Simulation summary

Q: What does r²SCAN+rVV10 shifted to the HSE06 gap give for NbI5 [P-1]?
A: The theoretical absorption threshold measured from the band-gap energy is 0.12 eV, the direct optical absorption onset E_onset at 10 μm⁻¹ is 1.56 eV, the coefficient of direct absorption for 589 nm light is 47 per μm and the η_max of an ideal 0.5 μm thick solar cell (direct transitions only) is 29.4 %.

Task: estimate the r²SCAN+U shifted to the HSE06 gap result for monoclinic CaFe2O10As2 [C2/m].
Answer: theoretical absorption threshold measured from the band-gap energy 0.15 eV, direct optical absorption onset E_onset at 10 μm⁻¹ 2.51 eV, coefficient of direct absorption for 589 nm light 0.00 per μm and η_max of an ideal 0.5 μm thick solar cell (direct transitions only) 18.5 %